## NiRhF6 [R-3]
GW (G0W0@r²SCAN) results
absolute energy difference between the majority- and minority-spin VBMs: 0.45 eV
energy separation between the spin-up and spin-down conduction band minima: 2.38 eV
quasi-particle pole strength at the valence band top: 0.57
QP weight at the CBM: 0.62

## AlCrV2O6 [R3]
GW (G0W0@r²SCAN) results
absolute energy difference between the majority- and minority-spin VBMs: 1.52 eV
energy separation between the spin-up and spin-down conduction band minima: 1.34 eV
quasi-particle pole strength at the valence band top: 0.63
QP weight at the CBM: 0.64

## SrIrF6 [R-3]
GW (G0W0@r²SCAN) results
absolute energy difference between the majority- and minority-spin VBMs: 0.33 eV
energy separation between the spin-up and spin-down conduction band minima: 3.07 eV
quasi-particle pole strength at the valence band top: 0.78
QP weight at the CBM: 0.76